Simulation summary

Formula & Space group & Theory & Remark & Result \\
\hline
Ge1 Ni1 O6 Tl2 & C2/m & r2SCAN+U & - & ⟨μ$_{spin}$(Ni)⟩ including induced moments 2 μB \\
Co1 Mg1 P1 & Pnma & r2SCAN meta-GGA & - & ⟨μ$_{spin}$(Co)⟩ including induced moments 0.48 μB \\
Au4 Sc1 Ti1 & P4/mmm & r2SCAN meta-GGA & - & ⟨μ$_{spin}$(Ti)⟩ including induced moments 0.61 μB \\
Cr2 Mn1 V1 & Immm & r2SCAN meta-GGA & The state that began with all its spins parallel has lost its moments, and lies 205 meV per spin above this order in r2SCAN, which is far less than parallel spins do in the model. So its spins don't follow the model, and none of these values can be relied on & ⟨μ$_{spin}$(V)⟩ including induced moments 2.16 μB; ⟨μ$_{spin}$(Cr)⟩ including induced moments 2.64 μB; ⟨μ$_{spin}$(Mn)⟩ including induced moments 2.95 μB \\
Al2 Cr1 S4 & P-1 & r2SCAN meta-GGA & - & ⟨μ$_{spin}$(Cr)⟩ including induced moments 3.95 μB \\
Mn1 O3 Ra1 & P6$_3$/mmc & r2SCAN meta-GGA & - & ⟨μ$_{spin}$(Mn)⟩ including induced moments 2.82 μB \\
Ga1 Nb1 V2 & P4/mmm & r2SCAN meta-GGA & The state that began with all its spins parallel has lost its moments, and lies 107 meV per spin above this order in r2SCAN, which is far less than parallel spins do in the model. So its spins don't follow the model, and none of these values can be relied on & ⟨μ$_{spin}$(V)⟩ including induced moments 1.69 μB \\
β-BiFeO$_3$ & Pnma & r2SCAN meta-GGA & - & ⟨μ$_{spin}$(Fe)⟩ including induced moments 4.73 μB \\
Ag2 F8 Ga1 Pb1 & P2/m & r2SCAN meta-GGA & - & ⟨μ$_{spin}$(Ag)⟩ including induced moments 0.50 μB \\
Mo1 O8 P2 Pb1 & C2/c & r2SCAN+U & - & ⟨μ$_{spin}$(Mo)⟩ including induced moments 2 μB \\
Ag2 Ba1 Cr1 S4 & I222 & r2SCAN meta-GGA & - & ⟨μ$_{spin}$(Cr)⟩ including induced moments 2 μB \\
Li2 Ni1 O4 Ti1 & P2/m & r2SCAN+U & - & ⟨μ$_{spin}$(Ni)⟩ including induced moments 2 μB \\
NiCrV4O12 & P1 & r2SCAN+U & - & ⟨μ$_{spin}$(Ni)⟩ including induced moments 2 μB; ⟨μ$_{spin}$(Cr)⟩ including induced moments 3 μB \\
Ba2 Cr1 O6 Sn1 & I4/mmm & r2SCAN+U & - & ⟨μ$_{spin}$(Cr)⟩ including induced moments 2 μB \\
Ba1 Mn1 O6 Tc1 & P312 & r2SCAN+U & - & ⟨μ$_{spin}$(Mn)⟩ including induced moments 3 μB; ⟨μ$_{spin}$(Tc)⟩ including induced moments 1 μB \\
Cl1 Sc1 & R-3m & r2SCAN meta-GGA & - & ⟨μ$_{spin}$(Sc)⟩ including induced moments 0.83 μB \\
Cl6 Cr1 K2 Mn1 & I4/m & r2SCAN+U+rVV10 & - & ⟨μ$_{spin}$(Mn)⟩ including induced moments 5 μB; ⟨μ$_{spin}$(Cr)⟩ including induced moments 4 μB \\
Ga2 Ge1 Mn1 Sr1 & P4/mmm & r2SCAN meta-GGA & - & ⟨μ$_{spin}$(Mn)⟩ including induced moments 2.05 μB \\
Cr3 Rh1 & Pm-3n & r2SCAN meta-GGA & With all its spins parallel, the crystal lies 283 meV per spin above this order in r2SCAN, which is far less than in the model. So its spins don't follow the model, and none of these values can be relied on & ⟨μ$_{spin}$(Cr)⟩ including induced moments 2.66 μB \\
Br5 K2 Ni1 & P4/mmm & r2SCAN meta-GGA & - & ⟨μ$_{spin}$(Ni)⟩ including induced moments 0.82 μB \\
As2 O8 Sr1 V1 & C2/m & r2SCAN+U & - & ⟨μ$_{spin}$(V)⟩ including induced moments 1 μB \\
B1 Cr1 V1 & Cmcm & r2SCAN meta-GGA & The state that began with all its spins parallel has lost its moments, and lies 55 meV per spin above this order in r2SCAN, which is far less than parallel spins do in the model. So its spins don't follow the model, and none of these values can be relied on & ⟨μ$_{spin}$(V)⟩ including induced moments 0.62 μB; ⟨μ$_{spin}$(Cr)⟩ including induced moments 1.76 μB \\
Cd1 Eu1 Pd1 & Pnma & r2SCAN+U & - & ⟨μ$_{spin}$(Eu)⟩ including induced moments 7.16 μB \\
VRh5Pt6 & Immm & r2SCAN meta-GGA & - & ⟨μ$_{spin}$(V)⟩ including induced moments 0.51 μB \\
Na4 O8 Ru1 Sc3 & R-3m & r2SCAN meta-GGA & - & ⟨μ$_{spin}$(Ru)⟩ including induced moments 1 μB \\
F7 Na2 Ni1 V1 & Imma & r2SCAN+U & - & ⟨μ$_{spin}$(Ni)⟩ including induced moments 2 μB; ⟨μ$_{spin}$(V)⟩ including induced moments 2 μB \\
Rb2MnP2S6 & P21/c & r2SCAN+rVV10 & - & ⟨μ$_{spin}$(Mn)⟩ including induced moments 5 μB \\
Br8 Cr1 In3 Tl3 & C2/m & r2SCAN+U+rVV10 & - & ⟨μ$_{spin}$(Cr)⟩ including induced moments 4 μB \\
Co1 O6 Pd1 Te1 & P-31c & r2SCAN+U & - & ⟨μ$_{spin}$(Co)⟩ including induced moments 3 μB \\
cubic KCoF$_3$ & - & r2SCAN+U & - & ⟨μ$_{spin}$(Co)⟩ including induced moments 3 μB \\
Cs3CrF7 & Pbam & r2SCAN+U & - & ⟨μ$_{spin}$(Cr)⟩ including induced moments 2 μB \\
B2 Mg1 Mn1 O5 & P-1 & r2SCAN+U & - & ⟨μ$_{spin}$(Mn)⟩ including induced moments 5 μB \\